DFT results

Sc8P4Se3S in #42 / PET-OMAD-S (machine-learned potential) / unit cell volume (64 atoms) 1188 Å³ / volume per atom 18.55 Å³
Ba2Zn2GeSn in P-6m2 / MACE-MPA-0 (machine-learned potential) / cell volume 181.7 Å³ / number of atoms in the cell 6 / volume per atom 30.29 Å³
IrCa6O in #162 / HSE / volume of the unit cell (Z = 1) 259.5 Å³
SnZrC2 in #115 / GGA-PBE / conventional cell volume 66.75 Å³ / number of formula units Z 1
cubic perovskite PbKBr3 / r²SCAN / volume of the conventional unit cell 207.4 Å³ / number of atoms in the cell 5
Si2P2S in #36 / r2SCAN+rVV10 / cell volume V 399.4 Å³ / number of atoms in the cell 20
Au2CuSb4 in R-3m / HISS / cell volume (hexagonal axes) 503.5 Å³ / number of formula units Z 3 / volume per atom 23.98 Å³
Zr3Ni3Sb4 in I-43d / r²SCAN / cell volume V (40 atoms) 751.6 Å³
Zn2CuSc in #225 / GGA-PBE / unit cell volume (16 atoms) 246.6 Å³
RbCuAg2TeSe in Cm / HSE / volume of the conventional unit cell 411.7 Å³ / number of formula units Z 2 / volume per atom 34.31 Å³
SmInS3 in Pmc21 / r²SCAN / unit-cell volume 233.3 Å³ / number of formula units Z 2
Al2SeS in R3m / r2SCAN+D3(BJ) / unit cell volume (hexagonal axes) 278.5 Å³ / number of atoms in the cell 12
Os3Ni4Hf3B2 in #160 / r²SCAN / unit cell volume (hexagonal axes) 482.0 Å³ / number of atoms in the cell 36 / volume per atom 13.39 Å³
PbSnSr2O6 in #12 / optB88-vdW / cell volume 295.9 Å³ / number of formula units Z 2
tetragonal BiOBr in P4/nmm / PET-OMAD-S+D3(BJ) (machine-learned potential) (remark: doubtful: it relaxed to a cell whose proportions differ from the given one's by over 8%) / cell volume 116.3 Å³ / number of atoms in the cell 6
WLiCsO4 in #216 / r2SCAN+rVV10 / unit cell volume (Z = 4) 591.1 Å³ / volume per atom 21.11 Å³
ZnCa4Ba in #123 / r²SCAN / volume of the conventional unit cell (Z = 1) 237.1 Å³ / volume per atom 39.52 Å³
ZnRh9Ti2 in #123 / r²SCAN / conventional cell volume (12 atoms) 166.3 Å³ / volume per atom 13.86 Å³
TlAuAs in #64 / r2SCAN+rVV10 / cell volume V 593.3 Å³ / number of formula units Z 8
Ba3GeO in Pm-3m / r2SCAN+rVV10 / unit cell volume (Z = 1) 152.6 Å³
AgBiO2 in Pca21 / HSE06+D3 / unit-cell volume (Z = 4) 253.6 Å³ / volume per atom 15.85 Å³
Ba3ZnW2O9 in C2 / r2SCAN+U / volume of the unit cell (Z = 2) 407.1 Å³ / volume per atom 13.57 Å³
CaIr2In7 in I4/mmm / HSE12s / volume of the unit cell 455.6 Å³ / number of formula units Z 2
CrCsBr3 in #15 / r2SCAN+U / cell volume (20 atoms) 664.8 Å³ / volume per atom 33.24 Å³